DFT results

Ag6InO8Cl (Fm-3m) by r2SCAN → quadrupole coupling size (O) 4.91 MHz, highest NQR line (O) 1.47 MHz
CaFe2B6 (Immm) by r2SCAN → elastic constant (C11) 433 GPa, elastic constant (C12) 105 GPa, elastic constant (C13) 68.8 GPa, elastic constant (C22) 302 GPa, elastic constant (C23) 145 GPa, elastic constant (C33) 477 GPa
PtAl7 (C2/m) by PET-OMat-S (machine-learned potential) → lowest optical phonon at the zone centre (negative if imaginary) 62.04 cm⁻¹
Bi4Ta2O11 (P-1), Ta_i center by DD-RSH-CAM → transition level above valence band (+5/+3) 3.06 eV, transition level below conduction band (+5/+3) 1.61 eV, transition level above valence band (+3/+1) 3.64 eV, transition level below conduction band (+3/+1) 1.03 eV
TiFeP (Pnma), dilute Ta solute by r2SCAN (remark: it replaces Ti) → heat of solution at saturation 0.11 eV, change of volume 0.8 Å³ per solute atom
Ti2S (Pnnm) by r2SCAN → interband ε2 (0.5 eV) 66, interband ε2 (0.75 eV) 51, interband ε2 (1 eV) 35, interband ε2 (1.25 eV) 31, interband ε2 (1.5 eV) 28, interband ε2 (2 eV) 22
AgMgF6 (P-1) by r2SCAN shifted to the HSE06 gap → theoretical onset above band gap 0.04 eV, onset of direct absorption at 10 per μm 3.24 eV, direct absorption at 589 nm 0.00 per μm, efficiency of an ideal solar cell 0.5 μm thick by direct absorption 14.8 %
CsInNpSe3 (P21/m) by r2SCAN+rVV10 → sizes of spin moments (with spin-orbit coupling, Np) 3.34 μB, net spin moment (with spin-orbit coupling) 3.50 μB per formula unit